PbInCrCl6 [P312] by HSE06 → computed least direct gap 2.46 eV, computed band gap with spin-orbit coupling 2.30 eV